First-principles data

According to r2SCAN, AlTaO4 (C2/m) has a net moment of 0.0 μB/atom.

At the r2SCAN level, trigonal Co$_2$Pd (P$\bar{3}$m1) shows a theoretical band gap of 0.0 eV.

At the r2SCAN with spin–orbit coupling level, holes in NaMgSb (P4/nmm) shows a Seebeck coefficient at 600 K (doping 1e+18 per cm³) of 616 μV/K, a Seebeck coefficient at 600 K (doping 1e+19 per cm³) of 421 μV/K, a Seebeck coefficient at 600 K (doping 1e+20 per cm³) of 246 μV/K and a Seebeck coefficient at 600 K (doping 1e+21 per cm³) of 104 μV/K.

At the r2SCAN+rVV10 level, Ba4Bi2N (I4/mmm) shows a mean Bader basin volume (Ba) of 29.9 Å³, a mean Bader basin volume (Bi) of 61.3 Å³ and a mean Bader basin volume (N) of 19.2 Å³.

At the r2SCAN+U level, monoclinic Co$_2$F$_9$Rb$_3$ (C2) shows a field gradient Vzz (Co) of 20.5 ×10²¹ V/m², a field gradient's asymmetry (Co) of 0.29, a quadrupole coupling size (Co) of 208 MHz and a highest NQR line (Co) of 44.2 MHz.

At the PBEsol0 level, orthorhombic silica (C222$_1$) shows a theoretical band gap of 8.2 eV. Measurements on SiO2 (phase not stated) find a band gap of 9.0 eV (300 K).

At the r2SCAN+U level, monoclinic O$_6$ScV$_2$ (Cm) shows a mean phonon frequency (Sc) of 238 cm-1, a mean phonon frequency (V) of 344 cm-1 and a mean phonon frequency (O) of 439 cm-1.

At the r2SCAN level, h-BN-type magnesium oxide (temperature: 300) shows a lattice thermal conductivity along c at 300 K by the Boltzmann equation in r2SCAN of 128.02 W/(m K) and a ratio of the lattice thermal conductivity to the linear expansion at 300 K in r2SCAN of 9.77 MW/m. In experiments on MgO (Fm-3m), the thermal conductivity is 42 W/(m K) (298 K).

According to r2SCAN, Ba3In2PaO9 (P-3m1) has a volume of 16 Å³/atom.

At the HSE06 level, tetragonal Au$_4$BC (P4/mmm) shows a lowest optical phonon at the zone centre (negative if imaginary) of -199.0 cm⁻¹.

According to r2SCAN, monoclinic CdHg$_2$Te$_4$Zn (Pm) has a mean electron mass of 0.04 m_e.

At the r2SCAN+U+rVV10 and HSE06 level, triclinic AuF$_6$Ti (P$\bar{1}$) shows a strongest infrared line of 480 cm-1, a strongest infrared line's intensity of 1199 km/mol, a total infrared intensity of 4117 km/mol and a highest polar longitudinal frequency of 761 cm-1.

At the r2SCAN level, trigonal CdMgS$_2$ (P3m1) (at 300 K) shows a median free path (heat carriers) of 77 nm, a median speed (heat carriers) of 2.2 km/s and a median lifetime (heat carriers) of 39 ps.

At the r2SCAN level, hole self-trapping in cubic Al$_3$As$_4$In (P$\bar{4}$3m) (remark: no self-trapped carrier was found) shows a trapping energy of 0.00 eV.

According to r2SCAN, orthorhombic GeLi$_4$PbSr$_2$ (Pmm2) has a nearest neighbours (Li–Li) of 2.60 Å, a nearest neighbours (Li–Ge) of 2.70 Å, a nearest neighbours (Li–Pb) of 2.84 Å and a nearest neighbours (Sr–Ge) of 3.30 Å.

At the r2SCAN+rVV10 level, ZnSb2O3Cl2 (Pnma) (remark: without LO-TO splitting) shows a top optical phonon of 802 cm-1.